With r²SCAN+U, we obtain for CsFeO8W2 (P-3m1) a conventional cell volume of 230.2 Å³, a number of atoms in the cell of 12 and a volume per atom of 19.18 Å³.

With r2SCAN meta-GGA, we obtain for Nb6NiO24Sc5 (P2/c) a conventional cell volume (Z = 2) of 827.3 Å³.

With MACE-MPA-0 (machine-learned potential), we obtain for SrZrO3 (strontium zirconate) (Amm2) a conventional cell volume (10 atoms) of 148.8 Å³.

With revPBE, we obtain for face-centered cubic tantalum a conventional cell volume of 76.21 Å³ and a number of atoms in the cell of 4.

Calculations on CrMoV2 (F-43m) with HSE12s yield a conventional cell volume (16 atoms) of 207.3 Å³.

Calculations on BrGaSe (R3m) with HSE06+D3 yield a conventional cell volume (hexagonal axes, Z = 3) of 238.6 Å³ and a volume per atom of 26.51 Å³.

Calculations on Ca2GdMg2 (I4/mmm) with DFT (PBE) yield a conventional cell volume (Z = 2) of 322.3 Å³.

With r2SCAN meta-GGA, we obtain for F5SbSr (Pbcm) a conventional cell volume of 433.2 Å³ and a number of atoms in the cell of 28.

Calculations on Ge5As5P24 (P-1) with r²SCAN+rVV10 yield a conventional cell volume of 1472 Å³ and a number of atoms in the cell of 68.

Calculations on K2Na8O5 (R-3m) with r²SCAN+rVV10 yield a conventional cell volume (hexagonal axes) of 707.4 Å³, a number of atoms in the cell of 45 and a volume per atom of 15.72 Å³.

With MACE-MPA-0 (machine-learned potential), we obtain for CuSb3Sn2 (Cm) a conventional cell volume (Z = 4) of 768.6 Å³.

Calculations on Ga7InSSe7 (P3m1) with rev-vdW-DF2 yield a conventional cell volume of 402.2 Å³ and a number of atoms in the cell of 16.

Calculations on PdSn (P63/mmc) with PET-MAD-S 1.6 (machine-learned potential) yield a conventional cell volume (Z = 2) of 80.86 Å³.

Calculations on CoGeMo (Pnma) with r2SCAN meta-GGA yield a conventional cell volume (Z = 4) of 158.4 Å³.

With r2SCAN meta-GGA, we obtain for AsHf2KSe3 (P-1) a conventional cell volume (Z = 2) of 411.5 Å³ and a volume per atom of 29.39 Å³.

With MACE-MPA-0 (machine-learned potential), we obtain for TiMo3Si2C6 (P3m1) a conventional cell volume (Z = 1) of 144.2 Å³ and a volume per atom of 12.01 Å³.